First-principles data

Compound	Symmetry	Method	Total magnetic moment [μB per formula unit]
hexagonal GaC	P6/mmm	r2SCAN+rVV10	0.00
tetragonal AlFe5B2	I4/mcm	DFT (r2SCAN)	11.40